Computed values

* CaLaON [Pbcm]: r²SCAN hull distance 106 meV atom⁻¹, atomisation energy per atom 5.68 eV/atom, mass per unit volume 4.60 g/cc
* NpTaO<sub>4</sub> [P2/c]: r²SCAN absolute value of the spin moment μ<sub>S</sub> at the Np site (SOC included) 3.24 μ_B
* KPbMoF<sub>6</sub> [P-31c]: r²SCAN+U shifted to the HSE06 gap absorption threshold for vertical transitions at α = 1 μm⁻¹ 3.69 eV, calculated onset–gap separation (E<sub>onset</sub> − E<sub>gap</sub>) 0.09 eV, absorption threshold for vertical transitions at α = 10 μm⁻¹ 5.78 eV, direct optical absorption coefficient α at λ = 589 nm 0.00 per μm, ideal solar cell efficiency for a 0.5 μm thick absorber with direct absorption only 0.5 %
* KScO2 [R-3m], Fe on Sc's site: HSE06 double donor level (2+/+) above E<sub>v</sub> 0.65 eV, double donor level (2+/+) below E<sub>c</sub> 4.71 eV, donor level (+/0) above E<sub>v</sub> 0.83 eV, donor level (+/0) below E<sub>c</sub> 4.53 eV, acceptor level (0/-) above E<sub>v</sub> 3.27 eV, acceptor level (0/-) below E<sub>c</sub> 2.09 eV
* CsUOsO<sub>6</sub> [Imma]: r²SCAN n-type DOS effective mass 4.5 m₀, 300 K effective density of conduction-band states N<sub>C</sub> 2.4e+20 cm⁻³, energy offset of the next same-spin conduction band 0.13 eV, m<sub>h</sub> 1.0 m₀, m*<sub>DOS</sub>,h 4.7 m₀, valence band effective density of states N<sub>v</sub> at room temperature 2.5e+20 cm⁻³
* Os (0001)/Zr-terminated SrZrO<sub>3</sub> (010) interface: r²SCAN+rVV10 with HSE06 band edges Φ<sub>Bn</sub> 2.13 eV
* SrRu<sub>2</sub>Ga<sub>2</sub>C [P4/mmm]: r²SCAN cell volume per atom 16.2 Å^3/atom
* K4RuO5 [C2]: HSE06 calculated minimum direct band gap 2.69 eV
* PdBi [P63/mmc]: r²SCAN average Bader volume of Pd 19.8 Å^3, average Bader volume of Bi 25.5 Å^3
* MnFe<sub>7</sub>(PO<sub>4</sub>)<sub>8</sub> [Pm]: HSE06 magnitude of the largest Fe magnetic moment within atomic spheres 4.02 μ_B, magnitude of the largest Mn magnetic moment within atomic spheres 3.28 μ_B
* Na4Ac3PuS8 [R-3m]: r²SCAN+rVV10 absolute value of the spin moment μ<sub>S</sub> at the Pu site (SOC included) 4.59 μ_B, spin contribution to the total magnetic moment with SOC 4.85 μB per formula unit
* GeNb2O6 [C2/c], Ag on Ge's site: r²SCAN, against HSE06's band edges donor level below the CBM 1.94 eV, acceptor transition level relative to the valence band maximum 0.79 eV, energy separation between the deepest defect level and the nearest band edge 0.79 eV
* HfZr<sub>2</sub>TiN<sub>4</sub> [Pmm2]: GGA-PBEsol B<sub>0</sub> 275 GPa
* SnSi<sub>3</sub> [Pmmn], (010) plane strained biaxially by -1.5%: GGA-PBEsol cell volume per atom 22.8 Å^3/atom
* PbTcI6 [C2/m]: r²SCAN+rVV10 Néel point 35 K, mean-field transition temperature T<sub>MF</sub> 49 K, T<sub>CW</sub> -49 K, magnon bandwidth W 8.5 meV, maximum magnon velocity v<sub>max</sub> 6.1 km/s, slowest magnon speed 3.9 km/s
* GaTeI [Pmn21]: r²SCAN+rVV10 shifted to the HSE06 gap n<sub>∞</sub> 2.58, ε<sub>∞</sub> 6.65, RI at 589 nm 2.85, long-wavelength birefringence 0.062, birefringence at 589 nm 0.143, absorption threshold for vertical transitions at α = 1 μm⁻¹ 2.59 eV
* NbO/ZnO (0001) stack: r²SCAN with HSE06 band edges (remark: this method failed its lab check) Φ<sub>Bn</sub> -0.17 eV, Φ<sub>Bp</sub> 2.67 eV
* SrY<sub>2</sub>Si<sub>2</sub>S<sub>8</sub> [Cc]: r²SCAN VB1–VB2 splitting 0.00 eV
* InSbTe<sub>2</sub> [R-3m]: r²SCAN+rVV10 D(E<sub>F</sub>) with spin-orbit interaction 0.07 per eV per atom
* Ti<sub>3</sub>P [I-4]: r²SCAN plasma frequency 1.44 eV, Fermi velocity v<sub>F</sub> (rms) 1.38 ×10⁵ m/s, ρ<sub>0</sub> × λ 35.8 ×10⁻¹⁶ Ω m², minimum plasma frequency 1.30 eV, maximum plasma frequency 1.68 eV, ρ × λ (best axis) 27.2 ×10⁻¹⁶ Ω m²
* defect chalcopyrite ZnGa<sub>2</sub>S<sub>4</sub>, Zn vacancy: HSE06 (remark: further charges may be stable) transition level (4+/2+) above E<sub>v</sub> 0.34 eV, transition level (4+/2+) below E<sub>c</sub> 3.21 eV
* HfTi<sub>5</sub>N<sub>6</sub> [C2/m], (010) slab: the study of adsorption in HSE06+D4 (starting from r²SCAN's structures) HSE06+D4 adsorption energy of hydrogen -0.20 eV, E<sub>ads</sub> of OH (HSE06+D4) -1.638 eV, ΔΔE_ads(H − OH) with the D4-corrected HSE06 hybrid functional 1.44 eV
* KCuHg2Cl8 [P-1]: r²SCAN+rVV10 average net Bader charge per K atom 0.88 e, average net Bader charge per Cu atom 1.05 e, average net Bader charge per Hg atom 0.90 e, average net Bader charge per Cl atom -0.47 e
* CaMg<sub>6</sub>Zr [P-6m2]: r²SCAN interband imaginary permittivity ε″ at 0.5 eV 69, interband imaginary permittivity ε″ at 0.75 eV 54, interband imaginary permittivity ε″ at 1 eV 49, interband imaginary permittivity ε″ at 1.25 eV 31, interband imaginary permittivity ε″ at 1.5 eV 21, interband imaginary permittivity ε″ at 2 eV 14
* SrZrGeO<sub>5</sub> [C2/c]: r²SCAN shifted to the HSE06 gap n<sub>∞</sub> 1.84, ε<sub>∞</sub> 3.38, RI at 589 nm 1.86, long-wavelength birefringence 0.073, birefringence at 589 nm 0.080, Abbe number V<sub>d</sub> 44
* CdC<sub>4</sub>HO<sub>4</sub>N<sub>3</sub>·2H<sub>2</sub>O [P2<sub>1</sub>/c]: r²SCAN+rVV10 shear modulus of elasticity 13 GPa, elastic modulus 35 GPa
* NbTe<sub>3</sub> [Cmcm]: PBEsol + SOC ħω_p,a 4.1 eV, b-axis plasma energy 1.6 eV, ω<sub>p</sub> (E ∥ c) 2.4 eV
* TlCd(NO<sub>2</sub>)<sub>3</sub> [R3], native Tl interstitial, Δμ from equilibrium with the host's decomposition products: r²SCAN with HSE06 band edges formation energy with the Fermi level at midgap 2.86 eV
* UB<sub>12</sub> [Fm-3m], (331) slab: r²SCAN specific surface energy 3.35 J/m2
* α-FeSO<sub>4</sub> [Cmcm], temperature: 600 K: r²SCAN+U lattice contribution to the thermal conductivity along a within one grain of size 100 nm 3.0 W/m·K, κ<sub>L</sub> ∥ b (within one 100 nm grain) 2.1 W/m·K, grain-interior phonon thermal conductivity parallel to c at 100 nm grain size 2.3 W/m·K
* YCuGa<sub>5</sub> [P4/mmm]: r²SCAN shear modulus of elasticity 35.8 GPa, elastic modulus 93.3 GPa, ν 0.30, mass per unit volume 6.65 g/cc, bulk modulus under hydrostatic loading 79.1 GPa, universal anisotropy index A^U 0.27
* Sb(0001) on LaAlO3(11−20) (rhombohedral perovskite structure): r²SCAN+rVV10 (remark: this method failed a lab check: a work of adhesion's change between two substrates) separation work 0.400 J/m2, effective work of adhesion min(W<sub>sep</sub>, 2γ_metal) 0.396 J/m2